Computed values

r2SCAN predicts that AuPd4Se (space group C2/c, No. 15) has a density of states at the Fermi level of 0.57 per eV per atom.